DFT results

Compound & Symmetry & Method & Result \\
\hline
tungsten molybdenum oxide WMo$_{3}$O$_{12}$ & Pm & r2SCAN+rVV10 & cell volume 197.1 Å³; number of formula units Z 1 \\
Mo-Rh compound MoRh & P4/mmm & DFT-r2SCAN & volume of the unit cell 28.97 Å³; number of formula units Z 1 \\